DFT results

HISS gives intermetallic MoNiCu$_{2}$ (P4mm) a cell volume V of 49.08 Å³ and a number of formula units Z of 1.

PET-MAD-S 1.6 (machine-learned potential) predicts that ruthenium monocarbide (Immm) has a cell volume V (8 atoms) of 85.13 Å³.

DFT-PBEsol predicts that MgCuP (magnesium copper phosphide) (P6$_{3}$mc) has a cell volume V of 87.94 Å³, a number of formula units Z of 2 and a volume per atom of 14.66 Å³.

DFT-HSE06 predicts that Li$_{5}$AgIn$_{2}$Al$_{4}$Se$_{12}$ (I-4) has a cell volume V of 1177 Å³ and a number of formula units Z of 2.